When PdMgLa (P-62m) is calculated with DFT (r2SCAN), the maximum phonon energy is 33 meV.
When ScAcK2Se4 (P2/m) (on the lattice of K2AcYSe4) is calculated with DFT (PBEsol) (remark: without LO-TO splitting), the highest phonon wavenumber at q = 0 (without LO–TO splitting) is 206 1/cm.
When positive charge carriers (holes) in Ga3ZnON3 (P1) is calculated with HSE06+SOC, the S at carrier concentration 1e+18 cm⁻³ and T = 600 K is 719 μV/K, the S at carrier concentration 1e+19 cm⁻³ and T = 600 K is 521 μV/K, the S at carrier concentration 1e+20 cm⁻³ and T = 600 K is 327 μV/K and the S at carrier concentration 1e+21 cm⁻³ and T = 600 K is 155 μV/K.
When WSeS (P-3m1) is calculated with r²SCAN+rVV10, the formation energy from the elements is -0.75 eV per atom.
We ran DSH on HgAg2GeS4 (I-42m) (-1% biaxial strain in the (001) plane) and found that its calculated bandgap energy is 1.65 eV.
When SnNiBr6 (P-31c) is calculated with r²SCAN+U+rVV10, the occupied Br 4p band center relative to the valence band maximum is -1.63 eV.
When Ti5Rh6In (P2/m) is calculated with DFT (r2SCAN), the logarithmic volume derivative of the magnetic moment is 1.83 and the B is 196 GPa.
When La8AsP3Se4 (R-3m) is calculated with r²SCAN+rVV10, the 5d-projected local density of states at the Fermi level per eV per lanthanum atom is 0.62, the 4f-projected local density of states at the Fermi level per eV per lanthanum atom is 0.10, the 4s-projected local density of states at the Fermi level per eV per arsenic atom is 0.001, the 4p-projected local density of states at the Fermi level per eV per arsenic atom is 0.074, the 3p-projected local density of states at the Fermi level per eV per phosphorus atom is 0.063 and the 4p-projected local density of states at the Fermi level per eV per selenium atom is 0.065.